Computed values

Task: estimate the TM result for the Ni-Cd compound Ni<sub>7</sub>Cd [Fm-3m, no. 225] (remark: doubtful; another spin order may be lower).
Answer: magnetic moment 3.63 μB per formula unit